formula  symmetry  theory  upper edge divided by lower edge of the lowest-frequency gap in the phonon spectrum computed with a machine-learning force field (1 without a gap)  ZPE (MLIP) [meV atom⁻¹]  MLIP vibrational entropy S_vib at 298 K [J/(mol K)]
CaSrO3  P4/nmm  a learned potential, harmonic, on a structure that the potential relaxed and DFT didn't  1.76  53.6  118.0
CoGeNS2  Pmn21  PET-MAD, harmonic, on a structure that the potential relaxed and DFT didn't  1.54  61.3  99.5
VCr2O5  P-1  PET-OMat, harmonic, on a structure that the potential relaxed and DFT didn't  1  73.8  120.0
Sr3Cu2O4  Cmcm  PET-OMat, harmonic, on a structure that the potential relaxed and DFT didn't  1.01  41.4  253.8
Zn3Mg2Sr  P6/mmm  a learned potential, harmonic, on a structure that the potential relaxed and DFT didn't  1.46  25.0  241.8
GaSi3  P-3  PET-MAD, harmonic, on a structure that the potential relaxed and DFT didn't  1  52.0  100.4
ZrCs2Cl4F2  C2/m  a learned potential, harmonic, on a structure that the potential relaxed and DFT didn't  1.07  30.5  360.0
AlMn2Na5F12  P-1  a learned potential, harmonic, on a structure that the potential relaxed and DFT didn't  1.03  48.6  506